Calculated properties

compound  symmetry  functional  result
chalcopyrite BeSnAs2  I-42d, no. 122  DFT-PBEsol  conventional cell volume (Z = 4) 350.3 Å³
Mo2Nb3N5  P-6m2  mBEEF  conventional cell volume (Z = 1) 104.1 Å³
MgZnSe2  P3m1  PET-MAD-S 1.6 (machine-learned potential)  conventional cell volume 98.18 Å³; number of formula units Z 1
CrPt4CuGa2  P4/mmm, no. 123  DFT (r2SCAN)  conventional cell volume 114.5 Å³; number of atoms in the cell 8; volume per atom 14.31 Å³
LaTi2Al20  Fd-3m, no. 227  r²SCAN+rVV10  conventional cell volume 3134 Å³; number of formula units Z 8; volume per atom 17.03 Å³
CoCuAg2  Fm-3m, no. 225  DFT-PBEsol  conventional cell volume (16 atoms) 222.3 Å³
CoNi2Zn  R-3m, no. 166  DFT-PBEsol  conventional cell volume (hexagonal axes, 12 atoms) 131.3 Å³
Sc3MgPtP5  R3m, no. 160  r²SCAN+rVV10  conventional cell volume (hexagonal axes, Z = 6) 1105 Å³
lithium metathiogermanate  Cmc21, no. 36  r²SCAN+rVV10  conventional cell volume (Z = 4) 482.4 Å³
Li2Rh2PdZn  P4/mmm  DFT (r2SCAN)  conventional cell volume 77.22 Å³; number of atoms in the cell 6; volume per atom 12.87 Å³
Bi2SbS  R-3m  optB88-vdW  conventional cell volume (hexagonal axes) 355.3 Å³; number of atoms in the cell 12; volume per atom 29.60 Å³
Ni3Au3Ag2  Fmm2  MACE-MPA-0 (machine-learned potential)  conventional cell volume (Z = 4) 493.7 Å³
Cu16AsP15N32  I-4, no. 82  r²SCANh  conventional cell volume 1231 Å³; number of atoms in the cell 128
ZrGeO4  P4/nbm  DFT-PBEsol  conventional cell volume (12 atoms) 123.1 Å³
Sn3S3Se2Te  P3m1, no. 156  rVV10  conventional cell volume (Z = 1) 236.0 Å³
VW2ReO12  P-1, no. 2  DFT (r2SCAN)  conventional cell volume (Z = 2) 411.2 Å³
La2FePt3As4  P-4m2, no. 115  DFT (r2SCAN)  conventional cell volume 195.2 Å³; number of formula units Z 1; volume per atom 19.52 Å³
TiWRhGa  Imm2, no. 44  MACE-MPA-0 (machine-learned potential)  conventional cell volume (Z = 2) 118.6 Å³; volume per atom 14.83 Å³
Li2YScS4  P2/m  SevenNet-0 (machine-learned potential)  conventional cell volume 154.1 Å³; number of atoms in the cell 8; volume per atom 19.26 Å³
Mg6PdCu2  I4/mmm, no. 139  DFT (r2SCAN)  conventional cell volume 317.0 Å³; number of atoms in the cell 18; volume per atom 17.61 Å³
chalcopyrite CdGeAs2  I-42d  DFT (r2SCAN)  conventional cell volume (Z = 4) 404.2 Å³
MgCdSSe  Pmm2, no. 25  DFT-PBEsol  conventional cell volume 304.4 Å³; number of atoms in the cell 12
Nb3Se  Pm-3n, no. 223  HSE03  conventional cell volume 133.3 Å³; number of atoms in the cell 8
Mo6SnS8  R-3, no. 148  GFN1-xTB (tight binding)  conventional cell volume (hexagonal axes) 843.4 Å³; number of formula units Z 3; volume per atom 18.74 Å³
Hf3SnO8  Amm2, no. 38  BLYP  conventional cell volume 288.6 Å³; number of atoms in the cell 24; volume per atom 12.03 Å³
AgAuSnO2  C2/c  SevenNet-l3i5 (machine-learned potential)  conventional cell volume (Z = 4) 343.0 Å³; volume per atom 17.15 Å³
Ba2Pd4GaSb3  P-4m2, no. 115  DFT (r2SCAN)  conventional cell volume (10 atoms) 237.2 Å³; volume per atom 23.72 Å³
SrYIn  I4/mmm, no. 139  DFT (r2SCAN)  conventional cell volume (Z = 4) 430.4 Å³
Sn5CdTe5Se  Cm, no. 8  DFT (r2SCAN)  conventional cell volume 754.0 Å³; number of formula units Z 2; volume per atom 31.42 Å³
tetragonal perovskite lead titanium oxide  -  DFT (r2SCAN)  conventional cell volume 66.21 Å³; number of formula units Z 1
Ir3Pt2Ag  Cm, no. 8  SevenNet-0 (machine-learned potential)  conventional cell volume (Z = 2) 186.1 Å³; volume per atom 15.51 Å³
ZrTiS2Se2  P3m1, no. 156  optB88-vdW  conventional cell volume 137.0 Å³; number of atoms in the cell 6